Simulation summary

When ordered Sr0.5Ca0.5Te (#123) is calculated with DFT (r2SCAN), the minimum optical phonon frequency ω_min at the Γ point (imaginary modes negative) is 51.71 1/cm, the average lattice thermal conductivity at 300 K is 6.832 W/m-K, the phonon thermal conductivity κ_ph in the plane normal to c at 300 K is 6.944 W/m-K, the lattice thermal conductivity κ_L along c at 300 K is 6.607 W/m-K and the directionally averaged lattice thermal conductivity at 300 K without isotope scattering is 6.982 W/m-K.